Simulation summary

1. antifluorite Rb2O [Fm-3m, No. 225], ion: Rb, by: vacancy, directions: 1: a search for hops corrected in HSE06 (with a learned potential, which alone relaxed some or all structures) migration barrier for Rb by vacancies along the easiest path, by HSE06 0.20 eV